First-principles data

r²SCAN+U gives Mn4Y2Ba2O11 (No. 65) a theoretical density of 6.02 g/cm3 and an energy relative to competing phases of 16 meV/atom.
r²SCAN gives MAX-phase V2GeC a theoretical density of 6.60 g/cm3, an energy relative to competing phases of -20 meV/atom, a cohesive energy E_c of 5.75 eV per atom and a density of states at the Fermi level of 0.62 per eV per atom. In experiments on V2GeC (P63/mmc), the density is 6.5 g/cm³.
r²SCAN predicts that rocksalt zinc(II) oxide (No. 225) has a theoretical density of 6.96 g/cm3 and a cohesive energy E_c of 3.69 eV per atom. In experiments on it, the density is 6.91 g/cm³ (rock salt). In experiments on ZnO (P63mc), the cohesive energy is 173.8 kcal/mol.
r²SCAN+rVV10 predicts that TlLiAs2O6 (No. 147) has a theoretical density of 6.07 g/cm3, an energy relative to competing phases of 3 meV/atom and a cohesive energy E_c of 4.25 eV per atom.
r²SCAN gives LuCoGa (Pnma) a theoretical density of 10.26 g/cm3, an energy relative to competing phases of 57 meV/atom, a cohesive energy E_c of 4.37 eV per atom and a density of states at the Fermi level of 0.69 per eV per atom.
r²SCAN predicts that Be2Au (No. 139) has a theoretical density of 9.64 g/cm3, an energy relative to competing phases of 146 meV/atom, a cohesive energy E_c of 3.66 eV per atom and a density of states at the Fermi level of 0.29 per eV per atom.
r²SCAN gives hexaindium heptasulfide (No. 11) a theoretical density of 4.98 g/cm3, an energy relative to competing phases of 23 meV/atom and a cohesive energy E_c of 3.40 eV per atom.
r²SCAN gives Co13Y3B2 (No. 191) a theoretical density of 7.60 g/cm3, an energy relative to competing phases of 46 meV/atom, a cohesive energy E_c of 4.95 eV per atom and a density of states at the Fermi level of 0.91 per eV per atom.